Computed values

Calculations on CsRb2NpCl6 in P21/c with r²SCAN+U yield a mean Bader charge (Cs) of 0.88 e, a mean Bader charge (Rb) of 0.88 e, a mean Bader charge (Np) of 2.11 e and a mean Bader charge (Cl) of -0.79 e.

With DFT (r2SCAN), we obtain for HoPdSn in P-62m a mean Bader charge (Ho) of 1.60 e, a mean Bader charge (Pd) of -1.31 e and a mean Bader charge (Sn) of -0.29 e.

Calculations on Rb2PtI4 in I4/mmm with r²SCAN+rVV10 yield a mean Bader charge (Rb) of 0.83 e, a mean Bader charge (Pt) of -0.04 e and a mean Bader charge (I) of -0.41 e.

With r²SCAN+rVV10, we obtain for Np(HF2)F4 in C2/m a mean Bader charge (Np) of 3.04 e, a mean Bader charge (H) of 0.76 e and a mean Bader charge (F) of -0.63 e.

With DFT (r2SCAN), we obtain for PdCuAl in Cmcm a mean Bader charge (Pd) of -1.48 e, a mean Bader charge (Cu) of -0.33 e and a mean Bader charge (Al) of 1.80 e.

Calculations on Pt2ZrAl in Pnma with DFT (r2SCAN) yield a mean Bader charge (Pt) of -1.92 e, a mean Bader charge (Zr) of 1.83 e and a mean Bader charge (Al) of 2.00 e.

With r²SCAN+U, we obtain for Na3CoSc3O8 in R-3m a mean Bader charge (Na) of 0.87 e, a mean Bader charge (Co) of 1.64 e, a mean Bader charge (Sc) of 2.06 e and a mean Bader charge (O) of -1.30 e.

With DFT (r2SCAN), we obtain for Ag2Zn8Al in C2/m a mean Bader charge (Ag) of -0.28 e, a mean Bader charge (Zn) of -0.03 e and a mean Bader charge (Al) of 0.79 e.

Calculations on Ca(HF2)2 (calcium hydrogen difluoride) in Fddd with DFT (r2SCAN) yield a mean Bader charge (Ca) of 1.72 e, a mean Bader charge (H) of 0.74 e and a mean Bader charge (F) of -0.80 e.

Calculations on Sr3Ca7Ag4 in C2/m with DFT (r2SCAN) yield a mean Bader charge (Sr) of 1.21 e, a mean Bader charge (Ca) of 0.86 e and a mean Bader charge (Ag) of -2.41 e.

With DFT (r2SCAN), we obtain for KCd2Zn2As2P in R-3m a mean Bader charge (K) of 0.78 e, a mean Bader charge (Cd) of 0.64 e, a mean Bader charge (Zn) of 0.51 e, a mean Bader charge (As) of -0.99 e and a mean Bader charge (P) of -1.08 e.

Calculations on Ta2PdPt9 in P4/mmm with DFT (r2SCAN) yield a mean Bader charge (Ta) of 1.87 e, a mean Bader charge (Pd) of 0.07 e and a mean Bader charge (Pt) of -0.42 e.

Calculations on HgZr4(PO4)6 in R-3 with DFT (r2SCAN) yield a mean Bader charge (Hg) of 1.26 e, a mean Bader charge (Zr) of 2.82 e, a mean Bader charge (P) of 3.91 e and a mean Bader charge (O) of -1.50 e.

Calculations on Ni6Cu5In in P2/m with DFT (r2SCAN) yield a mean Bader charge (Ni) of -0.09 e, a mean Bader charge (Cu) of 0.01 e and a mean Bader charge (In) of 0.51 e.

With r²SCAN+rVV10, we obtain for Na3TlCl6 in P-31c a mean Bader charge (Na) of 0.89 e, a mean Bader charge (Tl) of 1.39 e and a mean Bader charge (Cl) of -0.67 e.

With DFT (r2SCAN), we obtain for Mg3Rh2In7 in C2/c a mean Bader charge (Mg) of 1.51 e, a mean Bader charge (Rh) of -1.72 e and a mean Bader charge (In) of -0.16 e.

Calculations on Sr4YTe5 in I4/m with r²SCAN+rVV10 yield a mean Bader charge (Sr) of 1.44 e, a mean Bader charge (Y) of 1.79 e and a mean Bader charge (Te) of -1.51 e.

With r²SCAN+rVV10, we obtain for C9H14O6 in P21 a mean Bader charge (C) of 0.46 e, a mean Bader charge (H) of 0.22 e and a mean Bader charge (O) of -1.20 e.

With DFT (r2SCAN), we obtain for IrAgGa4 in Cmmm a mean Bader charge (Ir) of -1.14 e, a mean Bader charge (Ag) of -0.33 e and a mean Bader charge (Ga) of 0.37 e.

With DFT (r2SCAN), we obtain for KEuPdO3 in C2/m a mean Bader charge (K) of 0.82 e, a mean Bader charge (Eu) of 1.99 e, a mean Bader charge (Pd) of 0.79 e and a mean Bader charge (O) of -1.20 e.

Calculations on TlAuPuTe3 in Cmcm with r²SCAN+rVV10 yield a mean Bader charge (Tl) of 0.51 e, a mean Bader charge (Au) of -0.43 e, a mean Bader charge (Pu) of 1.57 e and a mean Bader charge (Te) of -0.55 e.

Calculations on Cs2YCuBr6 in Fm-3m with r²SCAN+rVV10 yield a mean Bader charge (Cs) of 0.86 e, a mean Bader charge (Y) of 2.05 e, a mean Bader charge (Cu) of 0.64 e and a mean Bader charge (Br) of -0.73 e.

With DFT (r2SCAN), we obtain for V12PdSn3 in Pmmm a mean Bader charge (V) of 0.46 e, a mean Bader charge (Pd) of -1.77 e and a mean Bader charge (Sn) of -1.25 e.

Calculations on AcMo(BO3)2 in R-3 with r²SCAN+U yield a mean Bader charge (Ac) of 2.41 e, a mean Bader charge (Mo) of 2.06 e, a mean Bader charge (B) of 2.41 e and a mean Bader charge (O) of -1.55 e.